TiWO4 (Cmcm)
functional: r²SCAN+rVV10
ωp,a: 1.95 eV
plasma frequency along the b axis: 1.47 eV
c-axis plasma frequency: 2.73 eV
maximum plasma frequency over all directions: 2.73 eV

SnBi3Sb6 (P1)
functional: r²SCAN+rVV10
ωp,a: 3.19 eV
plasma frequency along the b axis: 4.18 eV
c-axis plasma frequency: 3.69 eV
maximum plasma frequency over all directions: 4.32 eV